Calculated properties

Formula, Space group, Functional, Result
RbAc2CoO5, P4/mbm, r2SCAN+U, energy above hull 25 meV/atom; density 7.56 g/cm³; formation energy with spin-orbit coupling -2.652 eV/atom
Ca2MgPN, P4/mmm, DFT (r2SCAN), energy above hull 62 meV/atom; cohesive energy 3.92 eV/atom; density 2.67 g/cm³